Simulation summary

r2SCAN predicts that MgPd5Sb (P4/mmm) has a unit cell volume of 117.9 Å³, a number of atoms in the cell of 7 and a volume per atom of 16.84 Å³.
r2SCAN predicts that CrCo3 (Pmmm, orthorhombic) (remark: doubtful) has a unit-cell volume of 43.60 Å³ and a number of atoms in the cell of 4.
r2SCAN+rVV10 predicts that K2Pb2S3 (I213) has a unit-cell volume (28 atoms) of 834.7 Å³.
r2SCAN gives V2CoNiSi2 (R-3m, rhombohedral) a volume of the unit cell (hexagonal axes) of 243.8 Å³, a number of atoms in the cell of 18 and a volume per atom of 13.55 Å³.
PBEsol predicts that rutile GeO2 (P42/mnm) has a cell volume V of 56.55 Å³, a number of atoms in the cell of 6 and a volume per atom of 9.426 Å³.
PBEsol gives Ag2CuIn3 (P3m1, trigonal) a volume of the unit cell of 116.3 Å³ and a number of atoms in the cell of 6.
PBE+U predicts that EuOs4Bi12 (Im-3, cubic) has a volume of the unit cell (34 atoms) of 954.0 Å³ and a volume per atom of 28.06 Å³.
LDA predicts that hcp gallium (P63/mmc, hexagonal) has a conventional cell volume of 34.40 Å³, a number of atoms in the cell of 2 and a volume per atom of 17.20 Å³.
r2SCAN predicts that BiCd2GaO6 (R3, rhombohedral) has a volume of the conventional unit cell (hexagonal axes) of 380.7 Å³ and a number of formula units Z of 3.
r2SCAN+rVV10 predicts that RbAl2Hf2N5 (P-3m1) has a conventional cell volume of 128.8 Å³, a number of atoms in the cell of 10 and a volume per atom of 12.88 Å³.
r2SCAN+rVV10 predicts that CsLa2CuS4 (C2/m) has a volume of the unit cell (Z = 2) of 454.6 Å³ and a volume per atom of 28.41 Å³.
r2SCAN gives BaAg2 (Imma, orthorhombic) a unit cell volume (12 atoms) of 341.4 Å³ and a volume per atom of 28.45 Å³.
TPSS gives Mg2AsBr (P-6m2, hexagonal) a volume of the conventional unit cell (Z = 1) of 105.3 Å³ and a volume per atom of 26.33 Å³.
r2SCAN+rVV10 predicts that lead(II) oxide (Pmn21, orthorhombic) has a unit cell volume (4 atoms) of 75.20 Å³ and a volume per atom of 18.80 Å³.
r2SCAN predicts that Zn4Se3Te (Cm, monoclinic) has a unit cell volume of 386.8 Å³, a number of atoms in the cell of 16 and a volume per atom of 24.17 Å³.
MACE-MPA-0 (machine-learned potential) gives sodium indate (R-3m, rhombohedral) a conventional cell volume (hexagonal axes, 12 atoms) of 155.3 Å³.